At the r2SCAN+D4 level, HfMoO7Te in No. 2 shows a volume of the unit cell of 335.8 Å³ and a number of formula units Z of 2. At the r2SCAN+U level, VRuAl2O6 in No. 155 shows a volume of the unit cell (hexagonal axes) of 2237 Å³, a number of formula units Z of 24 and a volume per atom of 9.320 Å³. At the BLYP level, M-fergusonite NbSmO4 shows a volume of the unit cell of 332.9 Å³, a number of atoms in the cell of 24 and a volume per atom of 13.87 Å³. At the r2SCAN+rVV10 level, Zn3TeSe2O4 in No. 4 shows a volume of the unit cell (Z = 8) of 1298 Å³. At the PBEsol level, ZrRuCoAl in F-43m shows a volume of the unit cell of 228.7 Å³ and a number of atoms in the cell of 16. According to rVV10, phenacite-type MoLi2O4 has a volume of the unit cell (hexagonal axes, Z = 18) of 1714 Å³. According to PET-MAD-S 1.6 (machine-learned potential), Ag4BrCl3 in No. 215 has a volume of the unit cell of 222.3 Å³ and a number of formula units Z of 1. According to PET-OMat-S (machine-learned potential), Al2AgMn in No. 123 has a volume of the unit cell of 59.30 Å³, a number of formula units Z of 1 and a volume per atom of 14.82 Å³. According to PBEsol, rocksalt LiBr in No. 225 has a volume of the unit cell (Z = 4) of 159.8 Å³. At the PBEsol level, AlCd2Ca3 in No. 123 shows a volume of the unit cell of 156.6 Å³, a number of formula units Z of 1 and a volume per atom of 26.11 Å³. At the PBEsol level, δ′-Ti2N in I41/amd shows a volume of the unit cell (12 atoms) of 148.0 Å³. At the r2SCAN+rVV10 level, Rb2LiYCl6 in Fm-3m shows a volume of the unit cell of 1077 Å³ and a number of atoms in the cell of 40. According to PBEsol, fluorite-type Al2Pt in No. 225 has a volume of the unit cell (12 atoms) of 205.1 Å³ and a volume per atom of 17.09 Å³. According to r2SCAN, Rb2HgC2O6 in No. 12 has a volume of the unit cell of 358.4 Å³ and a number of atoms in the cell of 22. At the PBE level, diamond cubic Si in Fd-3m shows a volume of the unit cell of 164.2 Å³ and a number of atoms in the cell of 8. At the r2SCAN level, Sc3MgCo8 in R3m shows a volume of the unit cell (hexagonal axes, Z = 3) of 489.2 Å³. At the r2SCAN+rVV10 level, Zr2InS4 in No. 10 shows a volume of the unit cell of 176.0 Å³, a number of formula units Z of 1 and a volume per atom of 25.15 Å³. At the PET-OMAD-S (machine-learned potential) level, CdHgS2 in Cm shows a volume of the unit cell of 400.3 Å³ and a number of atoms in the cell of 16. At the r2SCAN level, HfZrBa2O6 in No. 225 shows a volume of the unit cell of 586.3 Å³ and a number of formula units Z of 4. At the PBE+rVV10L level, AlB2-type LuB2 shows a volume of the unit cell (Z = 1) of 33.36 Å³. At the r2SCAN level, PdGe2 in Pnnm shows a volume of the unit cell (Z = 2) of 105.6 Å³. According to SCAN, Zr2ScKO6 in No. 25 has a volume of the unit cell of 141.1 Å³ and a number of atoms in the cell of 10. At the r2SCAN level, Cu2Pt3Ni in No. 123 shows a volume of the unit cell of 80.22 Å³, a number of formula units Z of 1 and a volume per atom of 13.37 Å³. According to MACE-MPA-0 (machine-learned potential), In2SrO4 in No. 62 has a volume of the unit cell (28 atoms) of 385.6 Å³. At the PBE+U level, Co3MnB4O12 in No. 148 shows a volume of the unit cell (hexagonal axes) of 534.6 Å³ and a number of formula units Z of 3. At the MACE-MPA-0 (machine-learned potential) level, RuNbSr2O6 in No. 12 shows a volume of the unit cell (Z = 2) of 261.3 Å³. At the PBEsol level, Cu49Ni2Ge6 in No. 8 shows a volume of the unit cell of 1333 Å³ and a number of atoms in the cell of 114. According to PET-OMat-S (machine-learned potential), Ru2YCaSi2 in No. 99 has a volume of the unit cell of 118.7 Å³ and a number of formula units Z of 1. At the r2SCAN level, RhCo in No. 194 shows a volume of the unit cell of 50.52 Å³, a number of atoms in the cell of 4 and a volume per atom of 12.63 Å³. At the PBE level, Al2Ga3As2Sb3 in No. 160 shows a volume of the unit cell (hexagonal axes, 30 atoms) of 819.4 Å³ and a volume per atom of 27.31 Å³. At the rev-vdW-DF2 level, orthorhombic GeS shows a volume of the unit cell (8 atoms) of 167.3 Å³. At the PBEsol level, AcC6 in No. 191 shows a volume of the unit cell (7 atoms) of 81.69 Å³.